Simulation summary

Within r²SCAN, Ta3NbSn in C2/c is found to have a mean Bader charge (Ta) of 0.12 e, a mean Bader charge (Nb) of 0.29 e and a mean Bader charge (Sn) of -0.65 e.

LaIrGeP in P4/nmm was studied in r²SCAN, where its mean Bader charge (La) equals 1.71 e, its mean Bader charge (Ir) equals -0.82 e, its mean Bader charge (Ge) equals 0.44 e and its mean Bader charge (P) equals -1.34 e.

Within r²SCAN, Ca3MgIn2 in P4/mmm, no. 123 is found to have a mean Bader charge (Ca) of 1.28 e, a mean Bader charge (Mg) of -0.88 e and a mean Bader charge (In) of -1.48 e.

LiTlInI3 in P21/m, no. 11 was studied in r2SCAN+rVV10, where its mean Bader charge (Li) equals 0.89 e, its mean Bader charge (Tl) equals 0.60 e, its mean Bader charge (In) equals 0.63 e and its mean Bader charge (I) equals -0.71 e.

Cs3LaPu2Te6 in C2/m was studied in r2SCAN+rVV10, where its mean Bader charge (Cs) equals 0.76 e, its mean Bader charge (La) equals 1.76 e, its mean Bader charge (Pu) equals 1.63 e and its mean Bader charge (Te) equals -1.22 e.

Zr5Pd4Zn in P4/mmm was studied in r²SCAN, where its mean Bader charge (Zr) equals 1.41 e, its mean Bader charge (Pd) equals -1.51 e and its mean Bader charge (Zn) equals -1.00 e.

CaAl6 in P4/nbm was studied in r²SCAN, where its mean Bader charge (Ca) equals 1.31 e and its mean Bader charge (Al) equals -0.22 e.

Hf2ZrInN in P4/mmm, no. 123 was studied in r²SCAN, where its mean Bader charge (Hf) equals 1.11 e, its mean Bader charge (Zr) equals 1.14 e, its mean Bader charge (In) equals -1.27 e and its mean Bader charge (N) equals -2.08 e.

Pb2YUS6 in R3, no. 146 was studied in r2SCAN+rVV10, where its mean Bader charge (Pb) equals 1.14 e, its mean Bader charge (Y) equals 2.04 e, its mean Bader charge (U) equals 2.20 e and its mean Bader charge (S) equals -1.09 e.

Within r2SCAN+rVV10, C10H16N4O9Pb in P-1, no. 2 is found to have a mean Bader charge (N) of -0.71 e, a mean Bader charge (H) of 0.44 e, a mean Bader charge (Pb) of 1.53 e, a mean Bader charge (C) of 0.57 e and a mean Bader charge (O) of -1.26 e.

YPd8Ga4 in I4/mmm, no. 139 was studied in r²SCAN, where its mean Bader charge (Y) equals 1.86 e, its mean Bader charge (Pd) equals -0.47 e and its mean Bader charge (Ga) equals 0.48 e.

LaPdAuAl2 in P4/nmm, no. 129 was studied in r²SCAN, where its mean Bader charge (La) equals 1.57 e, its mean Bader charge (Pd) equals -2.63 e, its mean Bader charge (Au) equals -1.74 e and its mean Bader charge (Al) equals 1.40 e.

Within r2SCAN+rVV10, GdTa6Cl18 in R-3, no. 148 is found to have a mean Bader charge (Gd) of 2.11 e, a mean Bader charge (Ta) of 1.51 e and a mean Bader charge (Cl) of -0.62 e.

Within r²SCAN, Y3Pt2Ga9 in Immm, no. 71 is found to have a mean Bader charge (Y) of 1.65 e, a mean Bader charge (Pt) of -1.47 e and a mean Bader charge (Ga) of -0.22 e.

Within r²SCAN, La4Cu6MnS10 in P-1 is found to have a mean Bader charge (La) of 1.89 e, a mean Bader charge (Cu) of 0.46 e, a mean Bader charge (Mn) of 1.26 e and a mean Bader charge (S) of -1.16 e.

Within r²SCAN, Sc3Ir2Zn in Cmmm, no. 65 is found to have a mean Bader charge (Sc) of 1.58 e, a mean Bader charge (Ir) of -1.93 e and a mean Bader charge (Zn) of -0.88 e.

Within r2SCAN+rVV10, C10H9F2N3O in P-1, no. 2 is found to have a mean Bader charge (C) of 0.48 e, a mean Bader charge (H) of 0.09 e, a mean Bader charge (O) of -1.25 e, a mean Bader charge (N) of -1.01 e and a mean Bader charge (F) of -0.68 e.

VNi14Zn in P4/mmm was studied in r²SCAN, where its mean Bader charge (V) equals 1.13 e, its mean Bader charge (Ni) equals -0.11 e and its mean Bader charge (Zn) equals 0.36 e.

Within r2SCAN+U, VSb2O5 in Pnma, no. 62 is found to have a mean Bader charge (V) of 2.08 e, a mean Bader charge (Sb) of 1.97 e and a mean Bader charge (O) of -1.21 e.

Within r²SCAN, Ba3Ge2Si2 in C2/m is found to have a mean Bader charge (Ba) of 1.19 e, a mean Bader charge (Ge) of -1.22 e and a mean Bader charge (Si) of -0.57 e.

Within r²SCAN, ThPaN3 in Pnma, no. 62 is found to have a mean Bader charge (Th) of 2.46 e, a mean Bader charge (Pa) of 2.57 e and a mean Bader charge (N) of -1.67 e.

C16H14N8S2 in P21/c was studied in r2SCAN+rVV10, where its mean Bader charge (C) equals 0.13 e, its mean Bader charge (H) equals 0.08 e, its mean Bader charge (N) equals -0.45 e and its mean Bader charge (S) equals 0.23 e.

Within r²SCAN, MgCrV3S8 in R3m is found to have a mean Bader charge (Mg) of 1.67 e, a mean Bader charge (Cr) of 1.40 e, a mean Bader charge (V) of 1.59 e and a mean Bader charge (S) of -0.98 e.

Within r²SCAN, Ta3RhPt2 in P4/mmm is found to have a mean Bader charge (Ta) of 1.13 e, a mean Bader charge (Rh) of -1.06 e and a mean Bader charge (Pt) of -1.16 e.